Crystal  Space group  Theory  States at the Fermi level [per eV per atom]
La₈Ru₃Ir₂  C2/m, monoclinic  r2SCAN  0.34
Y₂PdGe  Amm2, orthorhombic  r2SCAN  0.40
PdGeSe  Pca21  r2SCAN  0.019
Zr₃In  I4/mmm, tetragonal  r2SCAN  0.85